Calculated properties

Calculations on Al<sub>4</sub>LaTi<sub>5</sub> in P4/mmm with HISS yield a density of states within about 0.2 eV of the Fermi energy of 0.568 states/eV per atom.

With DFT-LDA, we obtain for CoNi3SiGe in P3m1 (at 6 GPa) a density of states within about 0.2 eV of the Fermi energy of 0.534 states/eV per atom.

With GGA-PBEsol, we obtain for Ir<sub>5</sub>Pt<sub>3</sub> in P4/mmm (at 2.5 gigapascals) a density of states within about 0.2 eV of the Fermi energy of 1.238 states/eV per atom.

With GGA-PBEsol, we obtain for Cs<sub>2</sub>FI<sub>3</sub>V in Immm (uniaxial strain ε = +2% along [010]) a density of states within about 0.2 eV of the Fermi energy of 0.402 states/eV per atom, a spin polarisation near the Fermi level of 100 %, a highest spin moment of any atom of 2.317 Bohr magnetons, a total energy per atom referenced to zero strain of 1.419 meV/atom and a uniaxial tensile stress (negative in compression) of 0.729 GPa.

Calculations on TiSiSb in P4/nmm with mBEEF yield a density of states within about 0.2 eV of the Fermi energy of 0.433 states/eV per atom.

With HSE06 hybrid DFT, we obtain for CoGeIrSc in F-43m a density of states within about 0.2 eV of the Fermi energy of 0.256 states/eV per atom, a spin polarisation near the Fermi level of 66.31 % and a highest spin moment of any atom of 1.581 Bohr magnetons.

Calculations on ordered TaSi<sub>0.5</sub>Ge<sub>1.5</sub> in C2 with GGA-PBEsol yield a density of states within about 0.2 eV of the Fermi energy of 0.378 states/eV per atom.

Calculations on CoAgAl5 in R3m (on the lattice of CoCuAl5) with r2SCAN meta-GGA yield a density of states within about 0.2 eV of the Fermi energy of 0.364 states/eV per atom, a spin polarisation near the Fermi level of -21.24 % and a highest spin moment of any atom of 0.953 Bohr magnetons.